{"compound": "SnF4(001)/PbBi2S4(001) stack", "method": "r2SCAN+rVV10", "interface separation energy [J/m²]": 0.23, "shortest interatomic distance across the interface [Å]": 2.89, "interfacial dipole [eV]": 1.11}